Compound & Symmetry & Case & Functional & Remark & Result \\
\hline
CdIrNiGa intermetallic & F$\bar{4}$3m, no. 216 & - & PET-OMat-S (machine-learned potential) & - & volume 14.9 Å³ per atom \\
amorphous indium aluminum zinc tin oxide (Al/(In+Al+Zn+Sn) = 0.25, Zn/(In+Al+Zn+Sn) = 0.19, Sn/(In+Al+Zn+Sn) = 0.18) & - & - & r2SCAN with HSE06's shift & a learned potential made the glass & refractive index at 633 nm 1.987 \\
zinc silicide ZnSi$_{23}$ & Pm$\bar{3}$n, no. 223 & - & r²SCAN & - & elastic constant (C11) 145 GPa; elastic constant (C12) 50.7 GPa; elastic constant (C44) 53.5 GPa \\
Na2CS3 & C2/c & holes & r2SCAN + SOC & - & Seebeck coefficient at 900 K (doping 1e+18 per cm³) 744 μV/K; Seebeck coefficient at 900 K (doping 1e+19 per cm³) 552 μV/K; Seebeck coefficient at 900 K (doping 1e+20 per cm³) 354 μV/K; Seebeck coefficient at 900 K (doping 1e+21 per cm³) 158 μV/K \\